titanium tin sulfide Ti4SnS10 (No. 12), +3.6% equibiaxial strain in (001) by HSE06+D3 => longest Ti bond length in the first coordination shell 2.507 Å, relative change in the (001) interplanar spacing -2.189 %
Ti8SiGeC4S2 (Imm2), at 4 GPa by r2SCAN => longest Ti bond length in the first coordination shell 2.138 Å, relative change in volume ΔV/V0 -2.146 %